Simulation summary

With DFT-r2SCAN, we obtain for NaMo2S4 (C2/m) a least plasma energy over polarisations of 0.31 eV, a share of sunlight that a flat surface absorbs of 69 %, a plasmonic quality −ε1/ε2 at 633 nm of 0.00, a reflectance at 633 nm of 31 %, a transmittance of daylight through a film 10 nm thick of 49 % and a contrast of the reflectance between polarisations at 633 nm of 14 points.